Calculations on rock-salt HfN (space group Fm-3m) (pressure: 3 GPa) with DFT-PBE yield a mean density of states in a window of roughly ±0.2 eV centred on E_F of 0.302 states/eV per atom and a mean Fermi velocity ⟨v_F⟩ of 11.02 10⁵ m/s. Calculations on Ag2InGe (space group P4/mmm) with DFT (LDA) yield a mean density of states in a window of roughly ±0.2 eV centred on E_F of 0.333 states/eV per atom and a mean Fermi velocity ⟨v_F⟩ of 10.47 10⁵ m/s. With DFT (LDA), we obtain for rock-salt TaC (space group Fm-3m) (at 16 GPa) a mean density of states in a window of roughly ±0.2 eV centred on E_F of 0.295 states/eV per atom and a mean Fermi velocity ⟨v_F⟩ of 9.957 10⁵ m/s. Calculations on GaAlAs2 (space group R-3m) with DFT-PBEsol yield a mean density of states in a window of roughly ±0.2 eV centred on E_F of 0.501 states/eV per atom and a mean Fermi velocity ⟨v_F⟩ of 7.377 10⁵ m/s. With DFT (LDA), we obtain for HfZrBSi (space group P4/mmm) (same cell size and shape as HfZrCSi) a mean density of states in a window of roughly ±0.2 eV centred on E_F of 0.359 states/eV per atom and a mean Fermi velocity ⟨v_F⟩ of 7.098 10⁵ m/s. With DFT-PBEsol, we obtain for In3STe2 (space group P-3m1) (same cell size and shape as Pb3STe2) a mean density of states in a window of roughly ±0.2 eV centred on E_F of 0.486 states/eV per atom. With DFT-r2SCAN, we obtain for WIr2Ti (space group P4/mmm) a mean density of states in a window of roughly ±0.2 eV centred on E_F of 0.727 states/eV per atom, a mean Fermi velocity ⟨v_F⟩ of 4.422 10⁵ m/s, a Hill-averaged shear modulus G_H of 123.5 GPa, an E_Hill of 325.1 GPa, a C11 of 541.2 GPa and a C12 of 137.6 GPa. Calculations on TaMoC2 (space group P-3m1) with DFT-PBEsol yield a mean density of states in a window of roughly ±0.2 eV centred on E_F of 0.554 states/eV per atom, a mean Fermi velocity ⟨v_F⟩ of 3.977 10⁵ m/s, a Hill-averaged shear modulus G_H of 203.0 GPa, an E_Hill of 506.5 GPa, a C11 of 539.0 GPa and a C12 of 144.8 GPa. With PBE+D3(BJ), we obtain for CdO (space group Fm-3m) (+2.4% uniaxial strain along [111]) a mean density of states in a window of roughly ±0.2 eV centred on E_F of 0.041 states/eV per atom. With DFT-r2SCAN, we obtain for Ta3TiC2 (space group P3m1) a mean density of states in a window of roughly ±0.2 eV centred on E_F of 0.526 states/eV per atom. Calculations on LaRuSi (space group P4/nmm) with DFT-PBE yield a mean density of states in a window of roughly ±0.2 eV centred on E_F of 0.707 states/eV per atom. Calculations on L10 TiAl with DFT-r2SCAN yield a mean density of states in a window of roughly ±0.2 eV centred on E_F of 0.795 states/eV per atom, a mean Fermi velocity ⟨v_F⟩ of 4.097 10⁵ m/s, a direction-averaged Drude plasma frequency of 5.008 eV, a bare in-plane plasma frequency ω_p,ab of 5.199 eV, a bare c-axis plasma frequency ω_p,c of 4.602 eV and a direction-averaged resistivity scaling figure of merit (ρ_0λ) of 9.104 10⁻¹⁶ Ω m².